DFT results

| crystal | space group | case | functional | remark | heat of formation [eV per atom] | measured |
|---|---|---|---|---|---|---|
| Au₂O | Pn3̄m | without spin polarization | r²SCAN+rVV10 | - | 0.08 | - |
| MoCl₃ | R3̄c | - | mBEEF | not the ground state | -1.03 | MoCl3 (phase not stated): formation enthalpy = -403.3 kJ/mol |
| NaAsS₂ | Cc | - | r²SCAN | - | -0.74 | - |
| Zr₃W₂ | I4/mmm | - | HSE | - | 0.28 | - |
| RhCu₅Au₆ | Immm | - | r²SCAN | - | -0.01 | - |
| MoMnCo₂ | Fm3̄m | - | r²SCAN | - | -0.07 | - |
| Cu₃Cr₃Te₈ | R3̄m | - | r²SCAN | - | -0.28 | - |
| BaAuSn₂ | C2/c | - | r²SCAN | - | -0.63 | - |